Computed values

compound & space group & case & theory & width of the defect's emission band at half its height, at 300 K [eV] & defect's Huang-Rhys factor \\
\hline
monoclinic ordered Cd$_{0.5}$Zn$_{0.5}$Te$_{0.25}$Se$_{0.75}$ & C2 & potassium incorporated on the zinc sublattice & the study of a defect (r2SCAN+rVV10, along one configuration coordinate) & 0.35 & 25.0 \\